DFT results

| Compound | Symmetry | Functional | Remark | Result |
|---|---|---|---|---|
| CaBaSn2O6 | P4/mmm | MS2 | - | unit cell volume (10 atoms) 135.4 Å³ |
| Mg2HgZnSe4 | P-4m2 | PET-MAD-S 1.6 (machine-learned potential) | - | cell volume 209.7 Å³; number of formula units Z 1 |
| Pb3Zn3S2Te4 | P4mm | r2SCAN | - | unit cell volume (12 atoms) 341.9 Å³ |
| Cd8SnSiGe2 | I4/mmm | LDA | - | cell volume 535.4 Å³; number of atoms in the cell 24 |
| spinel cadmium aluminum oxide | - | mBEEF | - | unit-cell volume 590.6 Å³; number of formula units Z 8 |
| Ag3F2 | C2/m | r2SCAN | - | cell volume 322.0 Å³; number of atoms in the cell 20; volume per atom 16.10 Å³ |
| simple cubic germanium | Pm-3m | PBE | - | cell volume V (1 atom) 19.89 Å³ |
| calcite calcium carbonate | R-3c | PBE | - | conventional cell volume (hexagonal axes, 30 atoms) 381.3 Å³ |
| KAg3GaTa3O12 | P21/m | PBEsol | - | unit cell volume (Z = 2) 464.4 Å³ |
| dititanium monoxide | P42/mnm | r2SCAN | - | conventional cell volume (Z = 2) 73.38 Å³ |
| CuInI4 | P-3m1 | LDA | - | unit cell volume 357.4 Å³; number of formula units Z 2 |
| RbPbSbCl6 | P312 | PET-MAD-S 1.6 (machine-learned potential) | - | cell volume (Z = 1) 321.4 Å³ |
| H3OF | Pnma | SevenNet-0+D3(BJ) (machine-learned potential) | - | volume of the conventional unit cell 160.8 Å³; number of atoms in the cell 20 |
| Pd2Ni2GeSi | P-6m2 | r2SCAN | - | unit-cell volume 77.89 Å³; number of formula units Z 1; volume per atom 12.98 Å³ |
| Au2Ag3 | R-3m | EAM (force field) | - | unit cell volume (hexagonal axes) 252.5 Å³; number of atoms in the cell 15 |
| 2H-tungsten(IV) selenide | P63/mmc | r2SCAN0 | - | unit cell volume 128.6 Å³; number of atoms in the cell 6 |
| BaMgYTaO6 | F-43m | rMS-RPBEl | - | volume of the conventional unit cell 521.3 Å³; number of formula units Z 4 |
| Al2Ga2P3As | Fmm2 | PBEsol | - | unit cell volume 668.2 Å³; number of atoms in the cell 32 |
| NiGaSn | Cmce | r2SCAN | - | unit cell volume 404.2 Å³; number of formula units Z 8 |
| BaLaZn2Si2 | P-3m1 | LAK | - | volume of the conventional unit cell 152.6 Å³; number of atoms in the cell 6; volume per atom 25.43 Å³ |
| NaLiGa2Se4 | I-4 | PET-OMAD-S+D3(BJ) (machine-learned potential) | - | unit cell volume 378.0 Å³; number of formula units Z 2 |
| FeNiAg2 | P4mm | optPBE-vdW | - | conventional cell volume 59.52 Å³; number of atoms in the cell 4 |
| HfZr2TiSe8 | Amm2 | vdW-DF | - | unit cell volume 695.7 Å³; number of formula units Z 2; volume per atom 28.99 Å³ |
| NaCl-type hafnium monoboride | - | optB88-vdW | - | cell volume V 113.1 Å³; number of atoms in the cell 8; volume per atom 14.14 Å³ |
| LuAgO2 | P63/mmc | PET-OMat-S (machine-learned potential) | - | cell volume V 125.7 Å³; number of formula units Z 2 |
| CsHgInCl6 | P312 | HSE06 | - | unit cell volume (9 atoms) 314.3 Å³ |
| Rb | Im-3m | LDA | - | volume of the conventional unit cell 155.6 Å³; number of atoms in the cell 2; volume per atom 77.82 Å³ |
| Pb5SnS5Te | P3m1 | r2SCAN+rVV10 | - | cell volume (Z = 1) 338.2 Å³ |
| BaZnIn | C2/m | PET-OMat-S (machine-learned potential) | doubtful: it relaxed to a cell whose proportions differ from the given one's by over 8% | unit cell volume (12 atoms) 368.3 Å³; volume per atom 30.69 Å³ |
| ZrHfAlC | P-3m1 | r2SCAN+D3(BJ)-ATM | - | volume of the unit cell (8 atoms) 134.5 Å³; volume per atom 16.81 Å³ |
| MgHgZn2Te2Se2 | C2 | PBEsol | - | unit cell volume (16 atoms) 442.8 Å³ |
| Mn4Ga11 | P-1 | r2SCAN | - | unit cell volume 230.5 Å³; number of formula units Z 1 |